## L12 FePd3 (Pm-3m)
MEAM (force field) results
unit-cell volume (4 atoms): 56.92 Å³

## Ga2AlAs3 (I-4m2)
LDA results
unit-cell volume (Z = 2): 270.4 Å³

## Ba2Bi2O5 (Pnma)
GGA-PBEsol results
unit-cell volume: 750.6 Å³
number of formula units Z: 4
volume per atom: 20.85 Å³

## Ta3W2Co intermetallic (P4/mmm)
SevenNet-l3i5 (machine-learned potential) results
unit-cell volume (6 atoms): 96.81 Å³
volume per atom: 16.14 Å³

## La2Ir4GeSi3 (P-4m2)
PET-MAD-S 1.6 (machine-learned potential) results
unit-cell volume (10 atoms): 178.4 Å³
volume per atom: 17.84 Å³

## Li3MgIn4 intermetallic (P-4m2)
r²SCAN results
unit-cell volume (Z = 1): 168.9 Å³

## Ca3Nb2O8 (C2/m)
PET-OMat-S+D3(BJ) (machine-learned potential) results
unit-cell volume (Z = 2): 383.3 Å³

## V2Al intermetallic (I4/mmm)
LDA results
unit-cell volume (Z = 2): 80.58 Å³

## LaHgCd intermetallic (P-6m2)
r²SCAN results
unit-cell volume (Z = 1): 80.40 Å³
volume per atom: 26.80 Å³

## ZrMnCu2 intermetallic (P4mm)
GGA-PBEsol results
unit-cell volume: 174.3 Å³
number of formula units Z: 3

## Y6Ag4AlGa intermetallic (I4/mmm)
GGA-PBEsol results
unit-cell volume: 547.1 Å³
number of atoms in the cell: 24
volume per atom: 22.80 Å³

## matlockite-type CaBrF
vdW-DF3-opt2 results
unit-cell volume: 118.4 Å³
number of formula units Z: 2